Simulation summary

Calculations on Au3MgZn2 (P-3m1) with DFT-PBEsol yield a unit-cell volume of 95.88 Å³ and a number of atoms in the cell of 6. With DFT-r2SCAN, we obtain for K2Cu2HfSe4 (C2/m) a unit-cell volume (18 atoms) of 417.8 Å³.